DFT results

We ran r²SCAN with HSE06 band edges on O vacancy in BaPd(SO4)2 in C2/m (site 8j at 0.0 0.26 0.31) (remark: further charges may be stable) and found that its number of unpaired electrons per defect of charge 0 is 0.00 and its number of unpaired electrons per defect of charge -1 is 1.

We ran r²SCAN with HSE06 band edges on the point defect Mn_Cd in Cd3O2S in Cc (crystallographic site 4a located at 0.06, 0.23, 0.51) and found that its number of unpaired electrons per defect of charge +3 is 2, its number of unpaired electrons per defect of charge +2 is 3, its number of unpaired electrons per defect of charge +1 is 4 and its number of unpaired electrons per defect of charge 0 is 5.

When Se on Zn's site in CdZnSe2 in Pmn21 is calculated with r²SCAN+rVV10 with HSE06 band edges, the number of unpaired electrons per defect of charge +1 is 1, the number of unpaired electrons per defect of charge 0 is 0.00 and the number of unpaired electrons per defect of charge -2 is 0.00.

We ran r²SCAN with HSE06 band edges on the point defect Al_Si in high-temperature clinoenstatite (MgSiO3) in C2/c and found that its number of unpaired electrons per defect of charge +2 is 1, its number of unpaired electrons per defect of charge +1 is 0.00, its number of unpaired electrons per defect of charge 0 is 1 and its number of unpaired electrons per defect of charge -1 is 0.00.

When the point defect Va_Be in ZnBe3Te4 in P-43m is calculated with r²SCAN with HSE06 band edges, the number of unpaired electrons per defect of charge 0 is 2, the number of unpaired electrons per defect of charge -1 is 1 and the number of unpaired electrons per defect of charge -2 is 0.00.

When interstitial K in K3AlAs2 in P-1 is calculated with r²SCAN+rVV10 with HSE06 band edges, the number of unpaired electrons per defect of charge +1 is 0.00 and the number of unpaired electrons per defect of charge 0 is 1.

When the point defect Co_W in ordered W0.5Mo0.5S2 in P-6m2 is calculated with r²SCAN+rVV10 with HSE06 band edges, the number of unpaired electrons per defect of charge 0 is 3, the number of unpaired electrons per defect of charge -1 is 4 and the number of unpaired electrons per defect of charge -2 is 5.

We ran r²SCAN with HSE06 band edges on Sn vacancy in Cu2BeSnSe4 in I-4 and found that its number of unpaired electrons per defect of charge +2 is 0.00, its number of unpaired electrons per defect of charge +1 is 1, its number of unpaired electrons per defect of charge 0 is 0.00, its number of unpaired electrons per defect of charge -2 is 2 and its number of unpaired electrons per defect of charge -3 is 1.

We ran r²SCAN with HSE06 band edges on the point defect C_N in Y5ScN6 in C2/m (8j site at (0.24, 0.34, 0.75)) and found that its number of unpaired electrons per defect of charge +3 is 0.00, its number of unpaired electrons per defect of charge +1 is 2, its number of unpaired electrons per defect of charge 0 is 1 and its number of unpaired electrons per defect of charge -1 is 0.00.

When the point defect Va_Ba in Ba4Bi2O in I4mm (Wyckoff position 4b at (0, 0.5, 0.16)) is calculated with r²SCAN+rVV10 with HSE06 band edges (remark: further charges may be stable), the number of unpaired electrons per defect of charge -1 is 1 and the number of unpaired electrons per defect of charge -2 is 0.00.

When the point defect Sb_Ge in CaGe2O5 in Pbam (crystallographic site 4e, x/a = 0, y/b = 0, z/c = 0.25) is calculated with r²SCAN with HSE06 band edges (remark: further charges may be stable), the number of unpaired electrons per defect of charge +1 is 0.00 and the number of unpaired electrons per defect of charge 0 is 1.

We ran r²SCAN with HSE06 band edges on the point defect Co_C in 3C-SiC in F-43m (remark: further charges may be stable) and found that its number of unpaired electrons per defect of charge +2 is 1, its number of unpaired electrons per defect of charge +1 is 0.00 and its number of unpaired electrons per defect of charge 0 is 1.